Computed values

DFT-r2SCAN run on ScFeCo₂ (R3̄m) finished: plasma frequency = 3.23 eV, v_F,rms = 2.83 ×10⁵ m/s, ρλ = 16.4 ×10⁻¹⁶ Ω m², ħω_p,min = 2.73 eV, maximum plasma energy ħω_p = 3.46 eV, ρλ product along the best axis = 14.9 ×10⁻¹⁶ Ω m²